DFT results

Formula; Space group; Theory; Result
monoclinic SrPbCdO2Cl2; No. 8; r2SCAN; "unit cell volume 303.0 Å³; number of atoms in the cell 14"
hexagonal molybdic anhydride; No. 173; PBEsol; "unit-cell volume 97.08 Å³; number of formula units Z 2"